Computed values

Ti-Al compound Ti$_{5}$Al [#65]
functional: PET-OMat-S (machine-learned potential)
conventional cell volume: 203.5 Å³
number of atoms in the cell: 12
volume per atom: 16.96 Å³

GeSi$_{5}$ [#164]
functional: r2SCAN+rVV10
volume of the unit cell: 245.2 Å³
number of atoms in the cell: 12

V-Cu compound VCu$_{3}$ [#59]
functional: DFT (r2SCAN)
unit cell volume (Z = 2): 95.19 Å³
volume per atom: 11.90 Å³

InAlSb2 [R3m]
functional: SevenNet-l3i5 (machine-learned potential)
cell volume V (hexagonal axes): 800.3 Å³
number of atoms in the cell: 24